Simulation summary

At the r²SCAN level, cubic CoMn$_2$Zn (Pm$\bar{3}$m) shows a density of 7.46 g/cm3, an E$_{compound}$ − E$_{competing}$ phases of 13 meV/atom, a cohesive energy of the solid of 3.34 eV per atom and a density of states at the Fermi level of 0.41 per eV per atom.

At the r²SCAN level, tetragonal CaGe$_2$PtSi (I4mm) shows a DOS near E$_F$ (about ±0.2 eV) of 0.310 states/eV per atom, a directionally averaged bare plasma frequency of 5.078 eV, an in-plane Drude plasma frequency of 5.295 eV, a c-axis unscreened plasma energy of 4.614 eV, an orientation-averaged ρλ product of 15.98 10⁻¹⁶ Ω m² and an in-plane ρλ product of 15.17 10⁻¹⁶ Ω m².

According to r2SCAN+rVV10, triclinic Br$_3$FPu (P1) has a conduction-band effective mass at 14° from [110] of 34 m0.

At the r²SCAN level, Ta6Mo5Fe (Immm) shows a modulus of rigidity of 91.2 GPa, a tensile modulus of 241 GPa, a Poisson ratio (ν) of 0.32, a density of 13.8 g/cm3, a K of 227 GPa and a universal anisotropy index (5G_V/G$_R$ + K$_V$/K$_R$ − 6) of 0.34.

At the GGA-PBEsol level, rhombohedral InSbSe$_2$ (R$\bar{3}$m) shows a Voigt–Reuss–Hill shear modulus of 22.31 GPa, a Young's modulus E in the Hill approximation of 57.75 GPa, a C$_{11}$ of 81.43 GPa, a C$_{12}$ of 27.92 GPa, a C$_{13}$ of 38.91 GPa and a C$_{33}$ of 52.48 GPa.

According to r²SCAN, MgPdF6 (P-31c) has an electron effective mass for density of states calculations of 11 m0, an effective density of states for electrons at T = 300 K of 8.7e+20 per cm³, an energy of the next conduction band above the lowest one of 0.00 eV, a hole effective mass m$_h$* of 4.9 m0, an effective hole mass for density of states calculations of 13 m0 and an effective density of states in the valence band at 300 K of 1.2e+21 per cm³.

At the r2SCAN+rVV10 level, triclinic C$_8$H$_9$N$_3$O (P$\bar{1}$) shows a number of electrons in occupied 2p states per N atom of 3.2 and a centre of gravity of the occupied N 2p states with respect to the top of the valence band of -5.18 eV.

At the r²SCAN level, AgSnSbS4 (Imma) shows an elastic stiffness C11 of 95.0 GPa, an elastic stiffness C12 of 38.8 GPa, an elastic stiffness C13 of 52.6 GPa, an elastic stiffness C22 of 89.2 GPa, an elastic stiffness C23 of 53.7 GPa and an elastic stiffness C33 of 77.0 GPa.

At the GGA-PBEsol level, cubic HfW$_7$ (Im$\bar{3}$m) shows a density of 18.92 g/cm3, an E$_{compound}$ − E$_{competing}$ phases of 59 meV/atom and a density of states at the Fermi level of 0.36 per eV per atom.

At the r²SCAN level, the (100) monoclinic Li$_4$P$_2$O$_8$·4H$_2$O surface (P2$_1$/c) (top layer H, then LiO) shows a tensile surface stress τ averaged over in-plane directions of 0.7 N/m.

At the r2SCAN+rVV10 level, monoclinic Ge$_2$S$_2$Se$_4$Zr (C2) (remark: doubtful: it relaxed to a cell whose proportions differ from the given one's by over 8%) shows a conduction-band effective mass of 0.51 m0.

At the r²SCAN level, tetragonal Ga$_3$RuSc$_4$ (P4/mmm) shows a ⟨q$_{Bader}$⟩(Sc) of 1.43 e, a ⟨q$_{Bader}$⟩(Ru) of -1.76 e and a ⟨q$_{Bader}$⟩(Ga) of -1.32 e.

According to r2SCAN+U+rVV10, the (100) monoclinic Cu$_3$O$_4$Ta surface (C2/c) has a surface ionisation energy of 5.47 eV.

According to r2SCAN+U, monoclinic Ba$_3$CrO$_9$Ti$_2$ (C2/m) has an average chromium spin moment with its induced spin polarisation included of 2 μ_B.

According to r2SCAN+rVV10, Pm-3m LiTl(110) on R-3m MoB2(10-14) has a work of interfacial separation of 1.89 J m⁻², a minimum interfacial distance of 2.21 Å and a contact potential difference (CPD) of -1.22 eV.

At the PET-OMat-S (machine-learned potential) level, selenium substituting for phosphorus in tetragonal BaMg$_2$P$_2$ (I4/mmm) (1 in 18) shows an energy of substitution of -0.90 eV.

At the r2SCAN+rVV10 level, Ca4TeSe3 (P2/c) shows an energy above the hull (EAH) of 20 meV/atom, a cohesive energy of the solid of 4.65 eV per atom, a density of 3.99 g/cm3 and a formation energy with SOC of -2.211 eV per atom.

According to r2SCAN+rVV10, monoclinic CrSe$_3$Tl$_3$ (P2$_1$/m) has a m$_e$* at 12° from the ab-plane normal of 0.20 m0, an electron effective mass along [010] of 0.24 m0 and an electron effective mass along a direction 12° from [100] of 0.48 m0.

According to r2SCAN+U, monoclinic Ca$_2$MoO$_6$Y (C2/m) has an E$_f$ of -3.06 eV per atom.

According to r2SCAN+rVV10, anti-Th3P4-type La$_4$Sb$_3$ has a La RMS displacement per axis at 298 K of 0.101 Å and a Sb RMS displacement per axis at 298 K of 0.097 Å.

According to r²SCAN, monoclinic La$_2$O$_7$Sc$_3$ (C2/m) has a minimum ħω_p over polarizations of 1.06 eV, a second-largest principal plasma energy ħω_p as a fraction of the largest of 0.55, a planar-surface α$_s$ of 74 %, a luminous transmittance in daylight (10 nm film) of 95 %, a Q$_{LSP}$ (−ε′/ε″) at 633 nm of 0.00 and a power reflection coefficient at 633 nm of 4 %.

At the r²SCAN level, Zr4PtC2 (Cmcm) shows an atomic volume of 16.5 Å³/atom.

At the GGA-PBEsol level, monoclinic ordered In$_4$BiAs$_{0.5}$P$_{1.5}$ (Pm) shows an E$_f$ of -0.04 eV per atom.

According to HISS, tetragonal Mg$_5$Y$_3$ (I4/mmm) has a calculated energy band gap of 0.00 eV.